Computed values

r2SCAN meta-GGA gives YScCo2Al [Imm2] an Y 4d contribution to N(E$_{F}$) in states per eV per Y atom of 0.60, a Sc 3d contribution to N(E$_{F}$) in states per eV per Sc atom of 0.70, a Co 3d contribution to N(E$_{F}$) in states per eV per Co atom of 0.75 and an Al 3p contribution to N(E$_{F}$) in states per eV per Al atom of 0.62.